First-principles data

tetragonal Al2CuTi (#123) by r²SCAN -> volume of the unit cell 57.80 Å³, number of formula units Z 1, volume per atom 14.45 Å³
Ba2N2F (C2/c) by PET-MAD-S 1.6 (machine-learned potential) -> volume of the unit cell 427.3 Å³, number of atoms in the cell 20
tetragonal AlPt2 (#139) by EAM (force field) (remark: doubtful: it relaxed to a cell whose proportions differ from the given one's by over 8%) -> volume of the unit cell (Z = 2) 90.95 Å³, volume per atom 15.16 Å³
rhombohedral HfSi2N4 (#160) by GFN1-xTB (tight binding) -> volume of the unit cell (hexagonal axes) 424.8 Å³, number of atoms in the cell 42